{"compound": "SrCa3Ir2Ag2N2", "space_group": "#65", "method": "r2SCAN+SOC", "cell volume V (20 atoms) [Å³]": 400.1, "volume per atom [Å³]": 20.00}